Compound  Symmetry  Functional  Remark  Result
Mn3Al2Si3O12  Ia-3d  MS2  -  cell volume V (160 atoms) 1560 Å³
As1 Cs2 F6 K1  Fm-3m  PBEsol  -  cell volume V 778.3 Å³; number of atoms in the cell 40; volume per atom 19.46 Å³
aluminum  -  AM05  -  cell volume V 64.27 Å³; number of atoms in the cell 4
Na7 O6 Ta1  R3  r²SCAN  -  cell volume V (hexagonal axes, Z = 3) 542.7 Å³
Bi1 O6 Sc1 Ti2  R3  SevenNet-0 (machine-learned potential)  doubtful: it relaxed to a cell whose proportions differ from the given one's by over 8%  cell volume V (hexagonal axes, Z = 3) 363.1 Å³
Na2TaNbO6  C2  PBE  -  cell volume V 279.7 Å³; number of atoms in the cell 20
YFI2  P63/mmc  r2SCAN+D3(BJ)-ATM  -  cell volume V (8 atoms) 226.7 Å³; volume per atom 28.34 Å³
Br1 La1 O2 Sn1  Fmm2  MACE-MPA-0 (machine-learned potential)  -  cell volume V (Z = 12) 1230 Å³